Simulation summary

- CsCuC$_{2}$ (P4$_{2}$/mmc, No. 131): HSE06+BSE electron–hole binding energy of the lowest direct excitonic state 0.711 eV
- CdSb2 (I4122): DFT-PBEsol (remark: without LO-TO splitting) highest phonon wavenumber at q = 0 (without LO–TO splitting) 171 cm⁻¹
- CaPt$_{3}$Cu$_{2}$ (P6/mmm, No. 191): WC+SOC (remark: doubtful) average DOS within approximately ±0.2 eV of the Fermi level 0.583 states/eV per atom
- C$_{6}$H$_{18}$F$_{4}$GeP$_{2}$ (P2$_{1}$/c, No. 14): r2SCAN+rVV10 V$_{zz}$(Ge) -9.35 ×10²¹ V/m², asymmetry parameter of the electric field gradient at Ge 0.14, magnitude of C$_{Q}$(Ge) 44.3 MHz, highest-frequency Ge NQR line 7.37 MHz, V$_{zz}$(P) -5.73 ×10²¹ V/m², asymmetry parameter of the electric field gradient at P 0.14
- Ni$_{3}$Ga on SiGe(001): DFT-r2SCAN areal energy density of the interface 0.36 J m⁻²
- Pt$_{6}$AuGa (P4/mmm, No. 123): DFT-r2SCAN ρλ along the worst axis 7.57 ×10⁻¹⁶ Ω m²
- CeOI (P4/nmm, No. 129): r2SCAN+rVV10 formation energy relative to the convex hull 0.0 meV/atom, cohesive energy 5.88 eV/atom, density 6.11 g/cc, formation enthalpy with spin-orbit coupling -2.983 eV/atom
- β-Nb$_{3}$Br$_{8}$: r2SCAN+rVV10 band gap pressure coefficient -19.7 meV/GPa, calculated band gap volume deformation potential 0.53 eV, calculated direct band gap deformation potential ∂E$_{g}$,dir/∂ln V 0.91 eV, logarithmic derivative of the magnetic moment with respect to volume 1.31, modulus of hydrostatic compression 26.8 GPa
- Bi5O7(NO3) (P21/c): DFT-r2SCAN m$_{e}$* at 7° from c 2.2 m_e, m$_{e}$*[010] 6.5 m_e, m$_{e}$* at 7° from the (100) plane normal 8.7 m_e
- Sr$_{5}$Au$_{2}$Bi$_{5}$ (C2/m, No. 12): r2SCAN+rVV10 ΔE$_{f}$ -0.89 eV/atom
- CoAgZn$_{2}$ (P4/mmm, No. 123): DFT-r2SCAN (remark: With all its spins parallel, the crystal lies 89 meV per spin above this order in r2SCAN, which is far less than in the model. So its spins don't follow the model, and none of these values can be relied on) mean-field critical temperature 675 K, Curie–Weiss temperature -875 K, spin wave (SW) bandwidth W$_{SW}$ 292 meV, maximum spin-wave velocity 98 km/s
- Y$_{6}$Si$_{2}$C (P2$_{1}$/c, No. 14): DFT-r2SCAN elastic shear modulus 37.6 GPa, Young's modulus E 94.2 GPa, Poisson coefficient 0.25, density 4.42 g/cc, modulus of hydrostatic compression 63.0 GPa, A^U 0.57
- CuAu-ordered Ga$_{0.5}$Al$_{0.5}$As (P-4m2, No. 115), P = 2 GPa: DFT-PBEsol lowest zone-center optical phonon frequency (negative if imaginary) 78.11 cm⁻¹, lattice thermal conductivity (κ$_{xx}$ + κ$_{yy}$ + κ$_{zz}$)/3 at 300 K 38.41 W/m·K, κ$_{L}$ perpendicular to c at 300 K 39.16 W/m·K, average lattice thermal conductivity of the isotopically pure crystal at 300 K 38.90 W/m·K [measured: Ga0.5Al0.5As (alloy, F-43m) at ambient pressure: thermal conductivity 11 W/(m K) (alloy)]
- CdBeS$_{2}$ (Pna2$_{1}$, No. 33): DFT-HSE06 mean atomic volume 19.1 Å³ per atom
- ordered BeTe$_{0.5}$S$_{0.5}$ (I-42d, No. 122), holes: HSE06 + spin-orbit coupling Seebeck coefficient at 600 K and a carrier concentration of 1e+18 cm⁻³ 605 μV/K, Seebeck coefficient at 600 K and a carrier concentration of 1e+19 cm⁻³ 410 μV/K, Seebeck coefficient at 600 K and a carrier concentration of 1e+20 cm⁻³ 234 μV/K, Seebeck coefficient at 600 K and a carrier concentration of 1e+21 cm⁻³ 108 μV/K
- ordered Ge$_{0.25}$Si$_{0.75}$O$_{2}$ (P3$_{2}$21, No. 154): DFT-r2SCAN density 3.07 g/cc, energy above the convex hull of competing phases 22 meV/atom, cohesive energy 6.08 eV/atom